| crystal | symmetry | functional | result |
|---|---|---|---|
| RbKLiBi | P2_1/m | SCAN | unit-cell volume 312.7 Å³; number of atoms in the cell 8; volume per atom 39.09 Å³ |
| BaSr3Sn4O12 | P-42m | rigid-ion Morse (force field) | volume of the conventional unit cell 272.0 Å³; number of formula units Z 1 |
| Cu4SnTe4 | P1 | r2SCAN+rVV10 | cell volume V 1361 Å³; number of atoms in the cell 54 |
| LaCuGa5 | P4/mmm | r²SCAN | volume of the unit cell 135.7 Å³; number of formula units Z 1 |
| Fe8Co3Ni | C2/m | SevenNet-l3i5 (machine-learned potential) | volume of the conventional unit cell 279.1 Å³; number of atoms in the cell 24; volume per atom 11.63 Å³ |
| Ti3Nb3C4Si2 | P3m1 | PET-OMAD-S (machine-learned potential) | unit cell volume (Z = 1) 147.7 Å³ |
| Pd2AuCu3 | P4/mmm | r²SCAN | unit cell volume 81.67 Å³; number of atoms in the cell 6; volume per atom 13.61 Å³ |
| ordered ZnGe0.5Si0.5Sb2 | I-4 | LDA | unit-cell volume (16 atoms) 429.8 Å³ |